Calculated properties

trigonal LiCrS2 [P-3m1] by r2SCAN => G-modulus 44.9 GPa, E-modulus 110 GPa, transverse contraction ratio 0.22, ρ_calc 3.24 g/cm³, inverse volume compressibility 64.7 GPa, universal anisotropy factor AU 0.52 [measured: density = 3.26 g/cm³ (ordered NiAs type, X-ray density, X-ray diffraction)]
tetragonal NaAlGe [P4/nmm], p-type transport by r²SCAN+SOC (remark: The undoped crystal's own electrons and holes change the coefficient by 10 μV/K or more up to 10²⁰ per cm³ at 300 K, up to 10²¹ at 600 K and up to 10²¹ at 900 K, and the second set's often at heavier doping and lower temperature too. Those values hang on the overlap, and on giving electrons and holes the same relaxation time. r2SCAN can close a real gap. HSE06 gives these bands no gap) => maximum S²σ/τ at 300 K 15 ×10¹⁰ W/(m K² s), maximum S²σ/τ at 600 K 35 ×10¹⁰ W/(m K² s), maximum S²σ/τ at 900 K 49 ×10¹⁰ W/(m K² s)